Simulation summary

According to AM05, rhombohedral CdHg4Se2Te3 (R3m) has a unit-cell volume (hexagonal axes) of 979.3 Å³, a number of atoms in the cell of 30 and a volume per atom of 32.64 Å³.

At the GGA-PBE level, orthorhombic CsLu7S11 (Cmce) shows a cell volume (Z = 8) of 3897 Å³ and a volume per atom of 25.64 Å³.

At the GGA-PBEsol level, cubic PbSn (Pm-3m) shows a volume of the unit cell of 56.01 Å³ and a number of atoms in the cell of 2.

According to r2SCAN+SOC, V6CN2 (P-31m) has a volume of the conventional unit cell (9 atoms) of 94.43 Å³.

At the r²SCAN level, Li3Sc(BO3)2 (P21/c) shows a cell volume (Z = 2) of 229.9 Å³.

At the r²SCAN level, trigonal Sc2CrN3 (P-3m1) shows a volume of the unit cell (Z = 1) of 62.46 Å³ and a volume per atom of 10.41 Å³.

According to rev-vdW-DF2, trigonal AlSBr (P3m1) has a conventional cell volume (3 atoms) of 74.33 Å³.

At the LDA level, monoclinic Pb6SeSTe4 (C2/m) shows a cell volume of 715.8 Å³, a number of formula units Z of 2 and a volume per atom of 29.83 Å³.

According to LAK, B2 NiMn (Pm-3m) has a unit-cell volume (Z = 1) of 26.52 Å³.

According to rev-vdW-DF2, monoclinic CoAlCl6 (C2/c) has a unit cell volume of 670.0 Å³ and a number of formula units Z of 4.

At the r²SCAN level, HfTi2Pd4Sb4 (I-42m) shows a conventional cell volume of 476.7 Å³ and a number of atoms in the cell of 22.

At the GGA-PBEsol level, hexagonal Hf4MgN2Te (P-6m2) shows a volume of the unit cell of 134.2 Å³ and a number of atoms in the cell of 8.